Simulation summary

## BiCuSO (P4/nmm)
optB88-vdW results
volume of the conventional unit cell: 132.7 Å³
number of atoms in the cell: 8

## tetragonal Ti$_3$CuRh$_2$ (P4/mmm)
PET-OMat-S (machine-learned potential) results
unit cell volume (6 atoms): 88.95 Å³

## cubic NaClO$_3$
vdW-DF2 results
unit cell volume: 292.0 Å³
number of atoms in the cell: 20

## hexagonal Ti$_2$CO (P$\bar{6}$m2)
PBEsol+U results
unit cell volume: 42.21 Å³
number of atoms in the cell: 4

## tetragonal SrRhCoAs$_2$ (I$\bar{4}$m2)
r2SCAN results
unit-cell volume: 189.9 Å³
number of atoms in the cell: 10

## trigonal Ca$_2$Al$_2$Te$_5$ (P$\bar{3}$m1)
HSE06+D3 results
cell volume (9 atoms): 296.9 Å³

## YHf4Fe5 (P4/mmm)
r2SCAN results
volume of the unit cell: 157.0 Å³
number of formula units Z: 1
volume per atom: 15.70 Å³

## hexagonal Ta$_3$GaC$_2$ (P6$_3$/mmc)
r2SCAN results
unit cell volume: 157.2 Å³
number of formula units Z: 2
volume per atom: 13.10 Å³

## trigonal Co$_2$NiGe$_2$Si (P3m1)
MACE-MPA-0 (machine-learned potential) results
remark: doubtful: it relaxed to a cell whose proportions differ from the given one's by over 8%
volume of the unit cell: 74.30 Å³
number of formula units Z: 1
volume per atom: 12.38 Å³

## hexagonal SrZrO$_3$ (P6$_3$/mmc)
MACE-MPA-0 (machine-learned potential) results
unit cell volume (30 atoms): 459.9 Å³

## monoclinic Ca$_4$Ni$_4$Al (C2/m)
HISS results
volume of the unit cell (18 atoms): 371.4 Å³

## hexagonal CuO (P6$_3$mc)
LDA results
volume of the unit cell (4 atoms): 42.13 Å³